First-principles data

TiFe2Co2Au (space group Imm2), +1% biaxial strain in the (001) plane by r2SCAN (remark: doubtful) -> lowest optical phonon frequency at Γ (imaginary shown as negative) 112.3 1/cm
H$_6$O$_2$ICl (space group R3m, #160) by PET-MAD-S 1.6+D3(BJ) (machine-learned potential) -> lowest optical phonon frequency at Γ (imaginary shown as negative) 68.96 1/cm
Mg$_3$CdTeS$_3$ (space group R3m, #160), uniaxially strained by -1% along [11$\bar{2}$0] by PBEsol -> lowest optical phonon frequency at Γ (imaginary shown as negative) 59.23 1/cm, orientationally averaged electronic relative permittivity ε$_r$,∞ 5.113, directionally averaged long-wavelength refractive index 2.261
Mg$_5$SSe$_4$ (space group R3m, #160) by r2SCAN -> lowest optical phonon frequency at Γ (imaginary shown as negative) 38.27 1/cm